Calculated properties

Formula  Space group  Theory  Result
gallium oxide bromide  Pca21  r2SCAN+rVV10  cell volume 253.2 Å³; number of atoms in the cell 12
ZnCoMnAs  I41/amd  r²SCAN  volume of the conventional unit cell 461.1 Å³; number of atoms in the cell 32; volume per atom 14.41 Å³
B2 RuAl  Pm-3m  r²SCAN  cell volume 26.52 Å³; number of atoms in the cell 2; volume per atom 13.26 Å³
L12 Pd3Ti  -  HSE06  cell volume 58.66 Å³; number of formula units Z 1; volume per atom 14.66 Å³
CdSmCsSe3  Cmcm  HSE06+D3  cell volume 731.3 Å³; number of formula units Z 4
copper ditelluride  Pnnm  HISS  unit-cell volume (6 atoms) 151.0 Å³
CuSrO2  P6/mmm  r²SCAN  unit cell volume 192.1 Å³; number of formula units Z 3
Pd2Pt2GeSi  P-6m2  r²SCAN  cell volume 87.88 Å³; number of atoms in the cell 6
CoFeMg6C8  P-1  r²SCAN  unit cell volume (16 atoms) 186.0 Å³; volume per atom 11.63 Å³
orthorhombic-I hafnium(IV) oxide  Pbca  HSE06  unit cell volume (24 atoms) 265.2 Å³; volume per atom 11.05 Å³
zinc-blende SiGe  F-43m  PBE  volume of the conventional unit cell 175.3 Å³; number of formula units Z 4
Ga3InP3Sb  P3m1  r²SCAN  unit cell volume 189.5 Å³; number of atoms in the cell 8
Nb3VO8F4  Pmm2  r²SCAN  cell volume 234.3 Å³; number of formula units Z 1
CdAsP  Pna21  HSEsol  unit cell volume 294.5 Å³; number of atoms in the cell 12
Ga3AlS6  P1  r²SCAN  volume of the conventional unit cell 219.7 Å³; number of formula units Z 1
CaCu5-type Ni5Y  -  PBE  volume of the conventional unit cell (Z = 1) 82.51 Å³; volume per atom 13.75 Å³